Q: What does GGA-PBEsol give for FeNiAl2 in P4/mmm?
A: The cell volume V (4 atoms) is 46.18 Å³.

Q: What does rVV10 give for HfZr3CN3 in P4/mmm, #123?
A: The cell volume V is 99.99 Å³, the number of atoms in the cell is 8 and the volume per atom is 12.50 Å³.

Task: estimate the rev-vdW-DF2 result for SnHfS4 in P3m1, #156.
Answer: cell volume V 135.8 Å³, number of atoms in the cell 6 and volume per atom 22.63 Å³

Q: What does r²SCAN+U give for VRuAl2O6 in R32, #155?
A: The cell volume V (hexagonal axes, Z = 24) is 2237 Å³ and the volume per atom is 9.320 Å³.

Task: estimate the GGA-PBE result for Al2TaScSi2 in C2, #5.
Answer: cell volume V (Z = 2) 198.9 Å³

Q: What does SevenNet-l3i5 (machine-learned potential) give for TlCo2Li in P63/mmc, #194?
A: The cell volume V (8 atoms) is 118.5 Å³.

Q: What does r²SCAN give for K2Co3S4 in Fddd?
A: The cell volume V (Z = 8) is 1476 Å³.

Task: estimate the revPBE result for A15 V3Ga in Pm-3n.
Answer: cell volume V 111.5 Å³, number of atoms in the cell 8 and volume per atom 13.94 Å³

Q: What does revTPSS give for SiSn in P3m1, #156?
A: The cell volume V is 271.1 Å³ and the number of formula units Z is 5.

Q: What does N12 give for FeNi2Te4 in C2/m?
A: The cell volume V (Z = 2) is 262.8 Å³.

Task: estimate the GAM result for HgRb4P2 in R-3m, #166.
Answer: cell volume V (hexagonal axes) 876.5 Å³ and number of formula units Z 3

Q: What does r²SCAN give for Sn5Si4Ge in Cm?
A: The cell volume V is 545.9 Å³ and the number of formula units Z is 2.

Q: What does r²SCAN give for In2Mo5O10 in P-1?
A: The cell volume V is 487.2 Å³ and the number of formula units Z is 2.

Q: What does DFT-LDA give for ordered In0.2Ga0.8Sb0.6As0.4 in R3m, #160?
A: The cell volume V (hexagonal axes, 30 atoms) is 809.6 Å³.

Task: estimate the DFT-LDA result for Zn2Ba in P6/mmm, #191.
Answer: cell volume V (Z = 1) 74.80 Å³ and volume per atom 24.93 Å³

Task: estimate the GGA-PBE result for LuN in Fm-3m, #225.
Answer: cell volume V (Z = 4) 107.7 Å³

Task: estimate the PBE0 result for trirutile CoSb2O6.
Answer: cell volume V 202.0 Å³ and number of formula units Z 2

Q: What does GGA-PBEsol give for Pb2GeS4 in P21/m?
A: The cell volume V is 336.3 Å³ and the number of formula units Z is 2.

Q: What does r²SCAN give for PbCa4Sr2SiO2 in I4/mmm, #139?
A: The cell volume V (Z = 2) is 466.4 Å³ and the volume per atom is 23.32 Å³.

Task: estimate the GGA-PBEsol result for Sr3HfZr2O9 in Cmmm.
Answer: cell volume V 419.9 Å³ and number of formula units Z 2

Task: estimate the SCAN result for AlMnSr2O5 in Ima2, #46.
Answer: cell volume V (36 atoms) 465.8 Å³

Task: estimate the r²SCAN result for Mn2LaF7 in I4/mmm, #139.
Answer: cell volume V 236.2 Å³, number of formula units Z 2 and volume per atom 11.81 Å³

Q: What does PET-OMat-S (machine-learned potential) give for GaB3P4 in P-43m, #215?
A: The cell volume V is 110.8 Å³, the number of atoms in the cell is 8 and the volume per atom is 13.85 Å³.

Q: What does SevenNet-l3i5 (machine-learned potential) give for FeBa2TeO6 in Fm-3m, #225?
A: The cell volume V is 571.0 Å³ and the number of formula units Z is 4.